First-principles data

Mg₂HgZn₂Te₅ (space group R3m) by PBEsol -> wavenumber of the lowest-lying optical phonon at the Brillouin zone centre (negative if imaginary) 18.91 1/cm
hexagonal-diamond Ge (space group P63/mmc), +3% shear strain between [0001] and [11-20] by LDA -> wavenumber of the lowest-lying optical phonon at the Brillouin zone centre (negative if imaginary) 51.54 1/cm
Pd₃Cu₅ (space group Cmmm), uniaxial [001] strain of +2.4%, laterally clamped by MEAM (force field) -> wavenumber of the lowest-lying optical phonon at the Brillouin zone centre (negative if imaginary) 80.41 1/cm
BaPbBO₃Br (space group P3), +2.4% (0001) biaxial strain by r2SCAN -> wavenumber of the lowest-lying optical phonon at the Brillouin zone centre (negative if imaginary) 53.76 1/cm, one-third of the trace of the high-frequency dielectric tensor 3.118, zero-frequency electronic refractive index (directional average) 1.766, linear birefringence (e-ray index minus o-ray index) -0.045
NaCaAt₃ (space group P6₃/mmc) by r2SCAN+D3(BJ)-ATM -> wavenumber of the lowest-lying optical phonon at the Brillouin zone centre (negative if imaginary) -75.83 1/cm, one-third of the trace of the high-frequency dielectric tensor 3.659, zero-frequency electronic refractive index (directional average) 1.913, linear birefringence (e-ray index minus o-ray index) -0.018
NiAs-type MgTe (space group P6₃/mmc), [11̄00]–[112̄0] shear strain: +3% by r2SCAN+D3(BJ)-ATM -> wavenumber of the lowest-lying optical phonon at the Brillouin zone centre (negative if imaginary) 94.71 1/cm, one-third of the trace of the high-frequency dielectric tensor 7.598, zero-frequency electronic refractive index (directional average) 2.756
Ir₂C (space group Pnnm) by HSE06 -> wavenumber of the lowest-lying optical phonon at the Brillouin zone centre (negative if imaginary) 72.54 1/cm
Cd₅Se₃Te₂ (space group R3m), -1.5% axial strain in the [0001] direction by MACE-MPA-0 (machine-learned potential) -> wavenumber of the lowest-lying optical phonon at the Brillouin zone centre (negative if imaginary) 21.32 1/cm
Au₄AgIn (space group C2/m), -0.8% axial strain in the [001] direction by HSE06 -> wavenumber of the lowest-lying optical phonon at the Brillouin zone centre (negative if imaginary) 40.87 1/cm
Ni₅Ag (space group P4/mmm) by PBEsol -> wavenumber of the lowest-lying optical phonon at the Brillouin zone centre (negative if imaginary) 90.41 1/cm
MgHgTe2 (space group P3m1) by PBEsol -> wavenumber of the lowest-lying optical phonon at the Brillouin zone centre (negative if imaginary) 17.79 1/cm
BaSr₂AlO (space group P4/mmm) by HSE06 -> wavenumber of the lowest-lying optical phonon at the Brillouin zone centre (negative if imaginary) 67.99 1/cm
Se (space group C2/m), at 3 GPa by rVV10 (remark: doubtful: it relaxed to a cell whose proportions differ from the given one's by over 8%) -> wavenumber of the lowest-lying optical phonon at the Brillouin zone centre (negative if imaginary) 32.34 1/cm
CuPt4 (space group I4/m) by MEAM (force field) -> wavenumber of the lowest-lying optical phonon at the Brillouin zone centre (negative if imaginary) 101.0 1/cm
InPS₂ (space group R3̄m) by MACE-MPA-0 (machine-learned potential) -> wavenumber of the lowest-lying optical phonon at the Brillouin zone centre (negative if imaginary) -231.0 1/cm
K₂Na₂OSe (space group P4mm), ε_biax = +1.6% in the (100) plane, all other strains zero by PBEsol -> wavenumber of the lowest-lying optical phonon at the Brillouin zone centre (negative if imaginary) -54.33 1/cm, one-third of the trace of the high-frequency dielectric tensor 3.837, zero-frequency electronic refractive index (directional average) 1.959
AlB2N2P (space group I-4m2) by PET-OMAD-S (machine-learned potential) -> wavenumber of the lowest-lying optical phonon at the Brillouin zone centre (negative if imaginary) 292.6 1/cm
Sr₂PtAl (space group R3m), -2% axial strain in the [112̄0] direction by MACE-MPA-0 (machine-learned potential) -> wavenumber of the lowest-lying optical phonon at the Brillouin zone centre (negative if imaginary) 71.01 1/cm
RbLiSO4 (space group F-43m) by vdW-DF2 -> wavenumber of the lowest-lying optical phonon at the Brillouin zone centre (negative if imaginary) -90.76 1/cm
Ge₅C (space group P2₁), +3% axial strain in the [010] direction by PET-MAD-S 1.6 (machine-learned potential) -> wavenumber of the lowest-lying optical phonon at the Brillouin zone centre (negative if imaginary) 56.60 1/cm
Ru₃Sn₂Si (space group Cmmm) by HSE06 -> wavenumber of the lowest-lying optical phonon at the Brillouin zone centre (negative if imaginary) -64.00 1/cm
Ta2O5 (space group Cmmm), at 9 GPa by HSE06 -> wavenumber of the lowest-lying optical phonon at the Brillouin zone centre (negative if imaginary) -43.33 1/cm
Pt2S3Te (space group P3m1) by r2SCAN+D3(BJ) -> wavenumber of the lowest-lying optical phonon at the Brillouin zone centre (negative if imaginary) 34.72 1/cm
Cu₂HfTe₃ (space group P2₁/m) by PBEsol -> wavenumber of the lowest-lying optical phonon at the Brillouin zone centre (negative if imaginary) 35.14 1/cm
MoNb₂TaC₄ (space group Pmmm) by PET-MAD-S 1.6 (machine-learned potential) -> wavenumber of the lowest-lying optical phonon at the Brillouin zone centre (negative if imaginary) -135.9 1/cm
Ba₃Li₂Zn (space group P4/mmm) by HSE06 -> wavenumber of the lowest-lying optical phonon at the Brillouin zone centre (negative if imaginary) 33.89 1/cm
wolframite-type ScNbO4 (space group P2/c), +3% biaxial strain in the (001) plane, other dimensions held by PBEsol -> wavenumber of the lowest-lying optical phonon at the Brillouin zone centre (negative if imaginary) 114.2 1/cm, one-third of the trace of the high-frequency dielectric tensor 5.440, zero-frequency electronic refractive index (directional average) 2.332
B2PN (space group R3m) by AM05 -> wavenumber of the lowest-lying optical phonon at the Brillouin zone centre (negative if imaginary) 289.7 1/cm
wurtzite ZnS (space group P6₃mc), P = 4 GPa by PBEsol -> wavenumber of the lowest-lying optical phonon at the Brillouin zone centre (negative if imaginary) 64.55 1/cm, lattice thermal conductivity (κxx + κyy + κzz)/3 at 300 K 42.94 W/m-K, κ_lat ⊥ c at 300 K 43.05 W/m-K, c-axis lattice thermal conductivity at 300 K 42.72 W/m-K, average lattice thermal conductivity of the isotopically pure crystal at 300 K 50.45 W/m-K [lab value: ZnS (cubic, F-43m) at ambient pressure: thermal conductivity = 0.27 W/(cm K) (300 K); ZnS (phase not stated) at ambient pressure: thermal conductivity = 27 W/(m K) (grade ZnS(m)); ZnS (wurtzite, P63mc) at ambient pressure: thermal conductivity = 27 W/(m K) (in the basal plane)]
Mo₂ZrN (space group Cmmm) by r2SCAN -> wavenumber of the lowest-lying optical phonon at the Brillouin zone centre (negative if imaginary) 128.7 1/cm
chalcopyrite AgAlTe₂ by PBEsol -> wavenumber of the lowest-lying optical phonon at the Brillouin zone centre (negative if imaginary) 32.45 1/cm, lattice thermal conductivity (κxx + κyy + κzz)/3 at 300 K 2.416 W/m-K, κ_lat ⊥ c at 300 K 2.473 W/m-K, c-axis lattice thermal conductivity at 300 K 2.301 W/m-K, average lattice thermal conductivity of the isotopically pure crystal at 300 K 2.429 W/m-K
CdY₃N (space group Pmmm) by HSE06 -> wavenumber of the lowest-lying optical phonon at the Brillouin zone centre (negative if imaginary) 60.13 1/cm